At the r2SCAN with HSE06 band edges level, an Er-for-Li substitution (Er_Li) in hexagonal Li3P (space group P6_3/mmc, No. 194) (Wyckoff position 2b at (0, 0, 0.25), most favourable chemical potential limit for the defect) (remark: further charges may be stable) shows a formation energy at the VBM for charge state +2 of -1.02 eV, a formation energy at the VBM for charge state +1 of 0.14 eV and a formation energy at the VBM for charge state 0 of 1.41 eV.

According to r2SCAN+rVV10 with HSE06 band edges, a missing Tb atom (V_Tb) in Tb2BaS4 (space group Pnma, No. 62) (on the 4c site with fractional coordinates (0.07, 0.25, 0.39)) (remark: further charges may be stable) has an emission linewidth at room temperature for electron capture by the -2 charge state of 0.39 eV.

At the r2SCAN level, MoNb2B2 (space group P4/mbm, No. 127) (remark: metallic, and in good metals electrons carry most of the heat) shows a bulk-to-shear modulus ratio of 1.39, a longitudinal wave velocity of 8.06 km/s, a vt of 4.88 km/s, a Debye-averaged speed of sound of 5.40 km/s, a characteristic Debye temperature Θ of 698 K and a minimum lattice thermal conductivity κ_min of 1.9 W/(m·K).

At the r2SCAN level, Zn2AgCu5 (space group Amm2, No. 38) shows a Drude plasma energy ħΩ_p of 8.06 eV, a root-mean-square Fermi velocity of 10.9 ×10⁵ m/s, an interconnect figure of merit ρλ of 8.67 ×10⁻¹⁶ Ω m², a minimum plasma frequency of 7.40 eV, a largest principal plasma frequency of 9.10 eV and a ρ × λ (best axis) of 6.95 ×10⁻¹⁶ Ω m².